Simulation summary

Formula  Space group  Method  Remark  Result
praseodymium trihydride (PrH3)  #12  r2SCAN  -  conventional cell volume 587.4 Å³; number of formula units Z 14; volume per atom 10.49 Å³
TlAlTi2S6  Pmm2  PBE  doubtful: it relaxed to a cell whose proportions differ from the given one's by over 8%  unit cell volume (10 atoms) 272.5 Å³
YTiB4  #191  HSE12  -  unit cell volume 60.01 Å³; number of atoms in the cell 6
TiTa2NiSi4  #25  HSE06  -  unit cell volume (8 atoms) 115.7 Å³; volume per atom 14.46 Å³